First-principles data

Sn2NpCsBr8 (P-1, #2) | r²SCAN+rVV10 | VB effective density of states at 300 K: 4.2e+20 cm^-3 | splitting between the top valence band and the next same-spin band: 0.07 eV | energy spacing ΔE between the α- and β-spin valence-band tops: 1.15 eV
ordered Sc0.25Al0.75N (Pm, #6) | PET-OMat-S+D3(BJ) (machine-learned potential) | average volume per atom: 11.3 Å3/atom
Co2Sr2P2N (C2/m, #12) | r2SCAN | elastic constant C44: 47.5 GPa | elastic constant C55: 48.9 GPa | elastic constant C66: 52.2 GPa | elastic constant C15: -7.7 GPa | elastic constant C25: 15.4 GPa | elastic constant C35: -13.5 GPa
ZnCdSb3As (P21/c, #14) | HSE06 | theoretical E_gap: 0.91 eV
Pd2Au3 (Cmcm) | r2SCAN | elastic constant C11: 228 GPa | elastic constant C12: 154 GPa | elastic constant C13: 119 GPa | elastic constant C22: 241 GPa | elastic constant C23: 113 GPa | elastic constant C33: 237 GPa
Cu4Co3Sc2 (Fmmm, #69) | r2SCAN | theoretical E_gap: 0.00 eV
P63mc ZnO(11-20) on R-3m RbLaO2(10-14) | r²SCAN+rVV10 with HSE06 band edges | band offset VBM(ZnO) − VBM(RbLaO2): 0.559 eV | band offset CBM(ZnO) − CBM(RbLaO2): -1.66 eV
M-yttrium tantalate (C2/c, #15), Pd atom occupying a Ta lattice site, 1 in 4 | vdW-DF-cx | net spin magnetisation per cell: 1 μ_B | maximum spin magnetic moment on a single atom: 0.271 μ_B
ZnLaC (C2/m, #12) | r2SCAN | average volume per atom: 20.4 Å3/atom
silicon carbide (Imm2, #44), at 16 GPa | PBEsol | lowest optical-branch frequency at the BZ center (negative for an imaginary mode): 293.6 1/cm
RhCa3Ba (Imm2, #44) | r2SCAN | 400–700 nm absorption cross section per volume of a sphere in water in the small-particle limit: 36 μm²/μm³ | 700–1350 nm absorption cross section per volume of a sphere in water in the small-particle limit: 8.7 μm²/μm³
SnInF3 (Cm, #8) | r²SCAN+rVV10 | conduction-band mass along the layers: 0.65 m₀ | density of states effective mass for electrons: 1.7 m₀ | effective density of states in the conduction band at 300 K: 5.7e+19 cm^-3 | gap to the next-higher conduction band: 0.99 eV | hole effective mass mp*: 0.73 m₀ | in-plane hole effective mass m*h,∥: 0.92 m₀
RhCoLa2O6 (P21/c, #14) | r²SCAN+U | convex hull distance ΔE_hull: 0.0 meV/atom | calculated density: 7.16 g/cm^3
Ga2TiZr2 (P4/mbm, #127) | r2SCAN | average volume per atom: 19.0 Å3/atom
Cu2PbCaF8 (I-4, #82) | r2SCAN | m* of holes parallel to the (001) plane: 2.7 m₀
In2MoO10Te2 (P21/c, #14), hole trapped by its own lattice distortion | r²SCAN+rVV10 | trapping energy: 0.56 eV | energy level above the valence band maximum: 1.44 eV | lattice distortion energy: 0.88 eV | migration barrier: 0.18 eV